Simulation summary

RbInZr$_2$O$_6$ in I$\bar{4}$2m | LDA | hole conductivity effective mass (directional harmonic mean): 1.391 mₑ
ScInN$_2$ in I4$_1$/amd | LDA (VWN) | hole conductivity effective mass (directional harmonic mean): 0.551 mₑ
BiSb$_3$Se$_3$Te$_3$ in R3m, [100] axis strained uniaxially by -1.6% | PBE+D3 (remark: doubtful: the gap is so narrow that the bands may be inverted) | hole conductivity effective mass (directional harmonic mean): 0.108 mₑ
cristobalite-type BPO$_4$ in I$\bar{4}$ | LDA (remark: doubtful) | hole conductivity effective mass (directional harmonic mean): 3.575 mₑ
scheelite-type BaMoO$_4$, at a pressure of 3 GPa | GGA-PBEsol (remark: doubtful) | hole conductivity effective mass (directional harmonic mean): 2.777 mₑ
MgLaYO$_4$ in I4mm | GGA-PBE (remark: doubtful) | hole conductivity effective mass (directional harmonic mean): 1.605 mₑ
WMoSe$_4$ in P$\bar{6}$m2, under biaxial strain of +2% in the (0001) plane | GLLB-SC | hole conductivity effective mass (directional harmonic mean): 0.852 mₑ
famatinite-type InGa$_3$N$_4$ | r²SCAN | hole conductivity effective mass (directional harmonic mean): 0.312 mₑ
3C-SiC in F$\bar{4}$3m, [110] axis strained uniaxially by +2.4% | WC | hole conductivity effective mass (directional harmonic mean): 0.489 mₑ [observed: unstrained SiC (3C, F-43m): hole mass = 0.45 m_e]
NaCl-type NaI, [111] axis strained uniaxially by -1.5% | PBE+D3 | hole conductivity effective mass (directional harmonic mean): 0.793 mₑ | total energy per atom referenced to zero strain: 0.432 meV atom⁻¹ | axial stress under uniaxial loading (tensile positive): -0.279 GPa
O3-NaCoO2 in R-3m, +1% biaxial strain in the (0001) plane, other dimensions held | mBJ (remark: doubtful) | hole conductivity effective mass (directional harmonic mean): 3.735 mₑ
defect chalcopyrite ZnGa2S4 in I-4, on the lattice of CdGa2S4 | BLYP+D3(BJ) | hole conductivity effective mass (directional harmonic mean): 0.509 mₑ
NaLiCo$_2$O$_4$ in R$\bar{3}$m, 1:1 superlattice | GGA-PBE | hole conductivity effective mass (directional harmonic mean): 3.914 mₑ
Al$_2$PAs in P3m1, under biaxial strain of -2.4% in the (11$\bar{2}$0) plane | r²SCAN | hole conductivity effective mass (directional harmonic mean): 0.378 mₑ | total energy per atom referenced to zero strain: 13.41 meV atom⁻¹ | half-trace of the in-plane stress tensor (compression negative): -4.116 GPa
BAl$_3$N$_4$ in C2/m | GLLB-SC | hole conductivity effective mass (directional harmonic mean): 1.009 mₑ
LiBaAs in P$\bar{6}$m2 | r²SCAN | hole conductivity effective mass (directional harmonic mean): 0.236 mₑ
GeSiO$_4$ in I$\bar{4}$ | GGA-PBE (remark: doubtful) | hole conductivity effective mass (directional harmonic mean): 6.387 mₑ
cubic LaAlO$_3$, +3% [110] uniaxial strain, lateral dimensions fixed | WC | hole conductivity effective mass (directional harmonic mean): 0.914 mₑ
SnPbGe2Bi4Te10 in P1 | GLLB-SC | hole conductivity effective mass (directional harmonic mean): 0.227 mₑ
c-BN, under biaxial strain of -2% in the (001) plane | GLLB-SC | hole conductivity effective mass (directional harmonic mean): 0.547 mₑ
MgZnO$_2$ in Cm, [100] axis strained uniaxially by +1.5% | LDA | hole conductivity effective mass (directional harmonic mean): 0.798 mₑ | total energy per atom referenced to zero strain: 0.994 meV atom⁻¹ | axial stress under uniaxial loading (tensile positive): 1.875 GPa
HfZrGeTiO$_8$ in I$\bar{4}$ | RPBE | hole conductivity effective mass (directional harmonic mean): 2.295 mₑ
Na$_3$LiZn$_2$S$_4$ in Imm2, [100] axis strained uniaxially by +2.4% | GGA-PBE (remark: doubtful) | hole conductivity effective mass (directional harmonic mean): 0.692 mₑ
zinc-blende BeS | LDA | hole conductivity effective mass (directional harmonic mean): 0.446 mₑ